DFT results

Task: estimate the r2SCAN+rVV10 result for C5H4N2O5Pb in P21/c.
Answer: elastic constant (C46) 6.0 GPa

Q: What does r2SCAN give for Ni2PdCo in R3m?
A: The energy of formation is 0.1 eV per atom.

Q: What does r2SCAN+rVV10 give for the YSi(010)–La(001) interface (remark: this method failed its lab check)?
A: The work of separation is 1.66 J/m², the work of adhesion (at most twice the metal's surface energy) is 1.66 J/m² and the contact angle is 12 degrees.

Task: estimate the HSE06 result for a pair made of a substitutional Y impurity at the Hf site and antisite Si on the Hf sublattice in zircon-type HfSiO4 (remark: the host may rearrange around Si_Hf–Y_Hf(+1); the host may rearrange around Si_Hf(+2)).
Answer: binding energy (positive if they attract) (Si_Hf(+2) + Y_Hf(-1) → Si_Hf–Y_Hf(+1)) 0.85 eV

Task: estimate the r2SCAN+U result for IrCuCa2O6 in P-1.
Answer: electrons per atom (filled shells, Cu 3d) 9.2, band centre from the valence band top (filled shells, Cu 3d) -3.87 eV, electrons per atom (filled shells, Ir 5d) 6.0, band centre from the valence band top (filled shells, Ir 5d) -5.27 eV, electrons per atom (filled shells, O 2p) 5.1 and band centre from the valence band top (filled shells, O 2p) -3.13 eV

Task: estimate the r2SCAN+U result for Ruddlesden-Popper Fe2La2BaO7 (remark: without LO-TO splitting).
Answer: top optical phonon 601 cm⁻¹

Task: estimate the r2SCAN+rVV10 result for Hf2ScN3 in P-3m1.
Answer: volume 11 Å³ per atom

Task: estimate the r2SCAN result for Ga5Zn3La2 in Ibam.
Answer: electrons per atom (filled shells, Ga 4s) 1.2, band centre from the Fermi level (filled shells, Ga 4s) -6.63 eV, electrons per atom (filled shells, Ga 4p) 2.5 and band centre from the Fermi level (filled shells, Ga 4p) -3.10 eV

Q: What does r2SCAN give for BeCu2SiTe4 in I-42m?
A: The energy of the cheapest swap of two unlike atoms is -0.01 eV.

Q: What does r2SCAN+U ΔSCF, scaled to measurement give for LaLuB2O6 in P21/m (remark: in a strongly distorted host)?
A: The estimated energy of Ce³⁺'s lowest 4f-5d absorption is 3.92 eV.

Q: What does r2SCAN give for Cr2TeSe2 in Immm?
A: The wavelength (dip in reflectance) is 600 nm and the reflectance (dip in reflectance) is 35 %.

Q: What does r2SCAN+rVV10 give for C6H18CaN2O7 in C2/c?
A: The computed least direct gap is 5.22 eV.